Simulation summary

AuIRb2 (P4/mmm) by DFT-r2SCAN → theoretical density 5.24 g/cm³, cohesive energy 2.53 eV/atom
I2La2Pb (R-3m) by rev-vdW-DF2 → theoretical density 6.12 g/cm³, energy relative to competing phases -15 meV per atom
CMoV (P3m1) by optB86b-vdW → average volume per atom 11.6 Å³ per atom
Ga3AlN4 (P3m1) by DFT-PBEsol (remark: without LO-TO splitting) → highest phonon wavenumber at q = 0 (without LO–TO splitting) 757 1/cm
AgAsLi2Se4 (I-4) by DFT-r2SCAN → net spin moment 0.00 μ_B/atom
Pd2Se3S (P21), Te substituting for S, 1 in 4 by rev-vdW-DF2 (remark: doubtful) → mean density of states in a window of roughly ±0.4 eV centred on E_F 0.323 states/eV per atom
CF6Sc4 (P4_2/nmc) by DFT-r2SCAN → net spin moment 0.00 μ_B/atom
alpha-tin monoxide (P4/nmm), 2D form, 4-layer by PBE+D3(BJ) → cleavage energy 0.58 J m-2
HfZrPdN (Cmcm) by DFT-r2SCAN → current spin polarization (I_maj − I_min)/(I_maj + I_min) 0.0 %, minimum plasma energy ħω_p over all directions 3.63 eV, largest plasma energy ħω_p along any direction 4.67 eV, resistivity–MFP product 12.2 10⁻¹⁶ Ω m², resistivity–mean free path product along the most favorable axis 10.5 10⁻¹⁶ Ω m², product of bulk resistivity and mean free path along the least favourable axis 15.5 10⁻¹⁶ Ω m²
AuNaTe (P2_1/m) by r2SCAN+rVV10 → net spin moment 0.00 μ_B/atom
Li2Si3B2O10 (I-42d) by DFT-HSE06 → calculated minimum direct energy gap 8.35 eV
rhombohedral lanthanum manganite, double counting: following, kelvin: 600 by PBEsol+DMFT at 600 K → relative DMFT spectral weight of the magnetic ions at the poorer gap edge (taken as 0 for no gap or a gap set by a wide band) 0.0 %